Computed values

According to HSE06, Ce2Br5 (P2_1/m) has a sizes of the largest moments within atomic spheres (Ce) of 1.18 μB.
According to HSE06, Ni7GdO12 (Im-3) has a sizes of the largest moments within atomic spheres (Gd) of 6.95 μB and a sizes of the largest moments within atomic spheres (Ni) of 1.12 μB.
According to HSE06, CH2CoO3 (R-3) has a sizes of the largest moments within atomic spheres (Co) of 2.62 μB.
According to HSE06, Sr3TiTa2O9 (C2/m) has a sizes of the largest moments within atomic spheres (Ti) of 0.67 μB.